{"compound": "BaNdO(BO3)", "space_group": "P-62m", "method": "HSE06 hybrid DFT", "remark": "4f levels left out", "computed E_g [eV]": 4.90}
{"compound": "Tl2NiVCl6", "space_group": "Fm-3m", "method": "r2SCAN+rVV10", "ρ [g/cm3]": 5.29, "energy relative to the most stable decomposition products [meV/atom]": 51, "E_coh [eV atom⁻¹]": 3.57}